Simulation summary

Sr<sub>2</sub>NiSn<sub>2</sub>O<sub>7</sub> [P-42<sub>1</sub>m, tetragonal]
functional: PBE+U
cell volume: 403.2 Å³
number of formula units Z: 2

zincblende gallium antimonide
functional: DFT (r2SCAN)
unit cell volume: 230.5 Å³
number of atoms in the cell: 8
volume per atom: 28.82 Å³

TiCu [Amm2, orthorhombic]
functional: DFT-LDA
unit-cell volume (12 atoms): 161.9 Å³

Na<sub>4</sub>BrCl<sub>3</sub> [Amm2, orthorhombic]
functional: DFT (PBEsol)
cell volume V: 512.9 Å³
number of formula units Z: 2